DFT results

Mg2CoB6 (space group Pbam, no. 55) by r2SCAN → real part of the dielectric function at 633 nm 10, imaginary dielectric function ε2(633 nm) 13
high-temperature clinoenstatite (MgSiO3) (space group C2/c), Si on Mg's site, site 4e at 0 0.1 0.25 by r2SCAN with HSE06 band edges (remark: further charges may be stable) → zero-phonon energy for hole capture at a centre of charge +1 4.52 eV, relaxation energy for hole capture in charge state +1 2.42 eV, mean phonon energy ħω for hole capture at q = +1 60 meV, lower bound on the electron–phonon coupling strength (Huang–Rhys S) for hole capture at defect charge +1 40.7, classical barrier height Eb for nonradiative h⁺ capture at q = +1 0.45 eV, luminescence band maximum for radiative capture of a hole by the defect with charge +1 2.09 eV
MnIn2Cr2S6 (space group C2/m, no. 12) by r2SCAN → mean vibrational frequency 187 1/cm, Debye characteristic temperature from the first moment of the phonon spectrum 358 K, largest frequency gap in the phonon band structure 0 1/cm, zero-point energy 34.7 meV/atom, specific heat cv at 298 K 0.438 J/g·K
ReCoB (space group Pnma, no. 62) by r2SCAN → unscreened plasma frequency 2.92 eV, rms Fermi velocity ⟨v_F²⟩^(1/2) 2.28 ×10⁵ m/s, figure of merit ρ0λ 13.9 ×10⁻¹⁶ Ω m², ħω_p,min 2.15 eV, maximum plasma frequency 3.80 eV, product of bulk resistivity and mean free path (ρ0λ) along the optimal axis 8.71 ×10⁻¹⁶ Ω m²